DFT results

PET-OMAD-S (machine-learned potential) predicts that Nb₃W₂ (Fmmm, #69) has a unit-cell volume (20 atoms) of 334.8 Å³ and a volume per atom of 16.74 Å³.
PBE gives Tc3CoSi2 (P4/mmm) a unit-cell volume (Z = 1) of 76.50 Å³.
PBEsol predicts that Ta₂W₂Mo (Cm, #8) has a unit-cell volume of 162.7 Å³ and a number of formula units Z of 2.
r2SCAN+rVV10 gives K2NiVS4 (Fddd) a unit-cell volume of 1516 Å³ and a number of atoms in the cell of 64.
SevenNet-0 (machine-learned potential) gives KNi₂Se₂ (I4/mmm, #139) a unit-cell volume of 209.1 Å³, a number of atoms in the cell of 10 and a volume per atom of 20.91 Å³.
PBEsol gives LiAgB₂Si₂ (P3̄m1, #164) a unit-cell volume (6 atoms) of 78.70 Å³.
BEEF-vdW gives YRu₂P₂ (I4/mmm, #139) a unit-cell volume (Z = 2) of 157.1 Å³ and a volume per atom of 15.71 Å³.
PET-OMat-S+D3(BJ) (machine-learned potential) gives ordered WS₀.₅Se₁.₅ (C2/m, #12) a unit-cell volume of 466.4 Å³ and a number of atoms in the cell of 24.
GAM predicts that Zr₂ZnAl₃ (R3̄m, #166) has a unit-cell volume (hexagonal axes, Z = 3) of 310.0 Å³.
r²SCAN gives Cu₂CdGeTe₂S₂ (C2, #5) a unit-cell volume (Z = 2) of 381.6 Å³.
HSE06 gives ZnFe₂Se₄ (C2/m, #12) (remark: doubtful) a unit-cell volume (Z = 2) of 282.7 Å³ and a volume per atom of 20.19 Å³.
r2SCAN+rVV10 predicts that Hf2O (P-31m) has a unit-cell volume of 136.1 Å³ and a number of formula units Z of 3.
HSE06 gives MnCu₂Ga (Fm3̄m, #225) a unit-cell volume of 218.7 Å³, a number of formula units Z of 4 and a volume per atom of 13.67 Å³.
r²SCAN predicts that NaIr₄CdGe₄ (P4/mmm, #123) has a unit-cell volume (10 atoms) of 175.5 Å³.
MS-PBEl predicts that ZnWF₆ (P312, #149) has a unit-cell volume of 105.9 Å³, a number of formula units Z of 1 and a volume per atom of 13.24 Å³.
HSEsol gives Ca₃RhC₄ (C2/m, #12) a unit-cell volume of 250.4 Å³ and a number of formula units Z of 2.
r²SCAN gives ZrO₂ (P4/n, #85) a unit-cell volume (Z = 10) of 328.5 Å³.
r²SCAN gives Mg₂SSe (Ima2, #46) a unit-cell volume of 778.3 Å³ and a number of formula units Z of 8.
PBE+D3(BJ) predicts that PbSiCl₆ (C2, #5) has a unit-cell volume (Z = 2) of 448.5 Å³ and a volume per atom of 28.03 Å³.
HSE06 gives In4GeSb2S (I-42m) a unit-cell volume of 502.5 Å³ and a number of formula units Z of 2.
rVV10 predicts that C₁₈H₈B₂N₄O₄ (P1̄, #2) has a unit-cell volume of 398.5 Å³ and a number of atoms in the cell of 36.
r²SCAN predicts that CaCo2RuB2 (Cmmm) has a unit-cell volume of 138.4 Å³ and a number of formula units Z of 2.
r²SCAN predicts that TiCrAs (P6̄2m, #189) has a unit-cell volume of 134.3 Å³, a number of formula units Z of 3 and a volume per atom of 14.92 Å³.
GFN1-xTB (tight binding) gives B₄N₃As (Amm2, #38) (remark: doubtful: it relaxed to a cell whose proportions differ from the given one's by over 8%) a unit-cell volume of 331.7 Å³ and a number of formula units Z of 4.